rhombohedral Mg₂MnWO₆ [R3], at 300 K by r2SCAN+U -> lattice thermal conductivity κ_L of an individual 100 nm crystallite along the a axis 3.8 W/m·K, lattice thermal conductivity along the b axis within a single 100 nm grain 3.8 W/m·K, lattice thermal conductivity κ_L of an individual 100 nm crystallite along the c axis 3.5 W/m·K
Sn5SSe3Te [R3m], -1.5% uniaxial strain along [0001] by HISS -> atomic volume 27.9 Å^3/atom
tetragonal Ba₂Sr₂Bi₂S [I4/mmm] by r2SCAN+rVV10 -> abs(C_Q) for Sr 84.2 MHz, highest pure quadrupole resonance frequency of strontium 14.0 MHz, electric field gradient V_zz at Bi -19.8 ×10²¹ V/m², EFG asymmetry parameter η at the Bi site 0.00, abs(C_Q) for Bi 202 MHz, highest pure quadrupole resonance frequency of bismuth 33.6 MHz
tetragonal BeGeN₂ (1 1 2) [P-4m2] by r2SCAN+rVV10 -> surface ionization potential (IP) 6.27 eV